Calculated properties

Formula & Symmetry & Functional & Remark & Result \\
\hline
LaNiAl & P-62m & PET-OMAD-S (machine-learned potential) & - & unit-cell volume (Z = 3) 173.1 Å³; volume per atom 19.23 Å³ \\
lead zirconate titanate 50/50 & P4mm & PET-OMAD-S (machine-learned potential) & - & unit cell volume 133.9 Å³; number of atoms in the cell 10 \\
SrIrIn2 & Cmcm & PBEsol & - & volume of the unit cell 376.3 Å³; number of atoms in the cell 16 \\
Ca2Si3GeO10 & P-1 & rigid-ion Morse (force field) & - & conventional cell volume 173.0 Å³; number of formula units Z 1 \\
Bi3IrO7 & P-1 & r2SCAN & - & unit-cell volume (Z = 2) 319.0 Å³ \\
Ti4PN2S & P-6m2 & HSE06 & - & volume of the unit cell 95.16 Å³; number of atoms in the cell 8 \\
HfZrWSe6 & P3m1 & rev-vdW-DF2 & - & conventional cell volume (9 atoms) 208.6 Å³ \\
In8Sn & I4/mmm & PET-OMAD-S (machine-learned potential) & doubtful: it relaxed to a cell whose proportions differ from the given one's by over 8% & cell volume V 463.5 Å³; number of formula units Z 2 \\